When Ta2Se in P4/nmm is calculated with r2SCAN meta-GGA, the volume of the unit cell is 117.1 Å³ and the number of atoms in the cell is 6.
When Hg2Cd3S3Te2 in I-4m2 is calculated with PBEsol+D3, the volume of the unit cell is 561.5 Å³ and the number of formula units Z is 2.
We ran r2SCAN meta-GGA on Sr3SbN in P63/mmc and found that its volume of the unit cell is 287.1 Å³ and its number of formula units Z is 2.
We ran r2SCAN meta-GGA on ThSbS in Pnma and found that its volume of the unit cell (12 atoms) is 313.8 Å³.